First-principles data

We ran PBEsol on the (11-20) surface of InZnVF₆ in No. 149 (5.3 Å thick) and found that its largest spin moment on one atom is 1.520 μB.
We ran HSE06 on Bi11Co2O20 in P1 and found that its sizes of the largest moments within atomic spheres (Co) is 3.01 μB and its sizes of the largest moments within atomic spheres (O) is 0.45 μB.